Calculated properties

Formula, Space group, Method, Remark, Result
ScZr6N8, Fm-3m, r2SCAN, -, total spin moment 0.00 μB/formula unit
MnAu₅Ag₂, I4/mmm, mBEEF, other calculations of this phase find no net moment, net moment 4.55 μB/formula unit
LiMn4Ga8, I4/mmm, r2SCAN, the magnetic order is undecided, magnetic moment per formula unit 10.45 μB
SrHgSn2O6, Pmc21, r2SCAN, -, magnetic moment 0.00 μB/formula unit
Ti₃V₃Ir₂, R32, r2SCAN, -, total magnetic moment 0.00 μB/formula unit
Sr₂NiIr₃, P6₃/mmc, r2SCAN, -, total spin moment 1.91 μB/formula unit
CaSc2FeS6, R-3, AM05+U+SOC, another spin order may be lower, magnetic moment 4.54 μB per formula unit
SrLa3Te4, Pm-3m, PBEsol, -, net moment 0.00 μB/formula unit
K₂NaInP₂, Ibam, HSEsol, -, total magnetic moment 0.00 μB per formula unit
SrNiIn₄, Cmcm, r2SCAN, -, total spin moment 0.00 μB per formula unit
Ta4NiBe, I422, r2SCAN, -, magnetic moment 0.00 μB per formula unit
Fe₃Ni₄Ga, P4/mmm, optB88-vdW, -, magnetic moment 9.76 μB per formula unit